Task: estimate the DFT-PBEsol result for K$_3$AuSi$_4$ (Pmmn, orthorhombic).
Answer: cell volume V 455.4 Å³, number of atoms in the cell 16 and volume per atom 28.46 Å³

Task: estimate the DFT-PBEsol result for ZrSiO4 (I-4m2).
Answer: cell volume V (12 atoms) 280.9 Å³

Task: estimate the PET-OMAD-S (machine-learned potential) result for NaLiBa$_5$CaN$_2$ (Amm2, orthorhombic).
Answer: cell volume V 759.7 Å³ and number of formula units Z 2

Q: What does DFT-PBEsol give for Pb2SnTiO6 (P4/mmm)?
A: The cell volume V is 127.8 Å³ and the number of formula units Z is 1.

Q: What does DFT-r2SCAN give for NaYSn2O6 (P4/mmm)?
A: The cell volume V (Z = 1) is 128.4 Å³ and the volume per atom is 12.84 Å³.

Task: estimate the r2SCAN+rVV10 result for SrSnAs$_2$ (I$\bar{4}$2d, tetragonal).
Answer: cell volume V 474.4 Å³ and number of formula units Z 4

Q: What does PET-OMAD-S (machine-learned potential) give for CdZnTe2 (R3m)?
A: The cell volume V (hexagonal axes) is 372.9 Å³ and the number of formula units Z is 3.

Task: estimate the r2SCAN+SOC result for PdIn$_2$ (Fm$\bar{3}$m, cubic).
Answer: cell volume V 261.1 Å³ and number of formula units Z 4

Q: What does PBE+D3 give for Pb$_2$V$_2$O$_5$(SeO$_3$)$_2$ (P$\bar{1}$, triclinic)?
A: The cell volume V is 483.1 Å³ and the number of atoms in the cell is 34.

Task: estimate the PET-OMAD-S (machine-learned potential) result for Sn$_4$CdSe$_5$ (I4/m, tetragonal).
Answer: cell volume V (20 atoms) 510.7 Å³ and volume per atom 25.54 Å³

Q: What does mBEEF give for Sr$_2$LaCu (P4mm, tetragonal)?
A: The cell volume V is 151.4 Å³ and the number of formula units Z is 1.

Task: estimate the DFT-r2SCAN result for Nb$_6$Cr (C2/m, monoclinic).
Answer: cell volume V (14 atoms) 239.4 Å³